DFT results

Within HSE06 + SOC, Ba3S7Zr2 in I4/mmm is found to have a Seebeck coefficient S (undoped, DOS scattering, 600 K) of -1040 uV/K and a Seebeck coefficient S (undoped, DOS scattering, 900 K) of -722 uV/K. AgHgO4V in C2 was studied in r2SCAN + SOC, where its Seebeck coefficient S (undoped, DOS scattering, 900 K) equals -565 uV/K. Within r2SCAN + SOC, ordered GeSe0.25S0.75 in P-1 (remark: The undoped crystal's own electrons and holes change the coefficient by 10 μV/K or more up to 10¹⁸ per cm³ at 900 K, and the second set's often at heavier doping and lower temperature too. Those values hang on the gap, and on giving electrons and holes the same relaxation time. r2SCAN usually makes a gap too narrow. HSE06 gives these bands a gap of 1.60 eV) is found to have a Seebeck coefficient S (undoped, DOS scattering, 600 K) of -469 uV/K and a Seebeck coefficient S (undoped, DOS scattering, 900 K) of -311 uV/K. Au2S2Sb in C2/m was studied in r2SCAN + SOC (remark: The undoped crystal's own electrons and holes change the coefficient by 10 μV/K or more up to 10¹⁸ per cm³ at 600 K and up to 10¹⁹ at 900 K, and the second set's often at heavier doping and lower temperature too. Those values, of which some even have their sign reversed, hang on the gap, and on giving electrons and holes the same relaxation time. r2SCAN usually makes a gap too narrow. HSE06 gives these bands a gap of 1.18 eV), where its Seebeck coefficient S (undoped, DOS scattering, 600 K) equals -612 uV/K and its Seebeck coefficient S (undoped, DOS scattering, 900 K) equals -463 uV/K.